Q: What does r2SCAN+rVV10 give for C13H12Br2N2Zn [No. 2]?
A: The mean Bader atomic volume of nitrogen is 13.7 Å³, the mean Bader atomic volume of hydrogen is 6.5 Å³, the mean Bader atomic volume of zinc is 12.8 Å³, the mean Bader atomic volume of carbon is 10.3 Å³ and the mean Bader atomic volume of bromine is 41.3 Å³.